DFT results

ilmenite AgO₃Sb [R3̄] by r2SCAN meta-GGA => unit cell volume (hexagonal axes, Z = 6) 414.0 Å³
BiIn₂ [P6/mmm] by DFT (PBE) => conventional cell volume (Z = 1) 89.59 Å³
HfRuN2 [P-3m1] by DFT (PBEsol) => volume of the unit cell 86.14 Å³, number of atoms in the cell 8
K3Ag3As2 [R-3m] by DFT-LDA => cell volume V (hexagonal axes, 24 atoms) 607.1 Å³
Ti2TaMoCu2 [P4mm] by PET-OMat-S (machine-learned potential) => unit cell volume 91.06 Å³, number of atoms in the cell 6
C15 ScAl2 [Fd-3m] by DFT (PBEsol) => unit cell volume (Z = 8) 427.0 Å³
As₄CsRhRu₃Sr [Pmm2] by r2SCAN meta-GGA => unit cell volume 222.6 Å³, number of atoms in the cell 10
IrCu7 [P4/mmm] by N12 => conventional cell volume (Z = 1) 95.57 Å³, volume per atom 11.95 Å³
Co₂Li₃O₁₁P₃ [P1] by r2SCAN+U => conventional cell volume 209.8 Å³, number of atoms in the cell 19, volume per atom 11.04 Å³
As₅Ga₄In₂N [Cm] by PET-OMat-S (machine-learned potential) => unit cell volume 556.2 Å³, number of formula units Z 2
Ge₅PbSn₂ [P3m1] by DFT-LDA => cell volume V (Z = 1) 220.8 Å³, volume per atom 27.60 Å³
Co₃MgNb₂Sb₃ [P3m1] by DFT (PBE) => volume of the unit cell (Z = 1) 161.1 Å³, volume per atom 17.90 Å³
Ca2InO3F [P4/nmm] by vdW-DF3-opt1 => volume of the unit cell 201.2 Å³, number of atoms in the cell 14, volume per atom 14.37 Å³
BaCa₂PtSr [P4/mmm] by r2SCAN-L => unit-cell volume 201.4 Å³, number of formula units Z 1
CaMgS₂ [Cmcm] by PET-OMat-S (machine-learned potential) => unit cell volume 361.8 Å³, number of formula units Z 4
CsLaO₁₂P₄ [P2₁] by RPBE => volume of the conventional unit cell 635.0 Å³, number of atoms in the cell 36
BaLaTe4 [C2/m] by r2SCAN+rVV10 => cell volume V (Z = 4) 863.8 Å³
Nb2SiTe4 [P21/c] by rev-vdW-DF2 => cell volume V 361.9 Å³, number of atoms in the cell 14, volume per atom 25.85 Å³
Cu₂GeSe₂Te₂Zn [Fmm2] by r2SCAN meta-GGA => conventional cell volume 782.5 Å³, number of atoms in the cell 32
BiGeRbS₄ [P2₁/c] by B3LYP (remark: it relaxed far from the starting structure) => volume of the unit cell (28 atoms) 914.5 Å³
Mg2Hg4Se5Te [P3m1] by DFT (PBEsol) => conventional cell volume 347.3 Å³, number of atoms in the cell 12, volume per atom 28.94 Å³
Cu3Au-type Ir₃Zr by DFT-LDA => cell volume V (4 atoms) 59.76 Å³
AgCdY₂ [Fm3̄m] by DFT-LDA => conventional cell volume 369.2 Å³, number of atoms in the cell 16
Rb5AgTe3 [P-62m] by PET-OMAD-S (machine-learned potential) => volume of the conventional unit cell (Z = 1) 424.8 Å³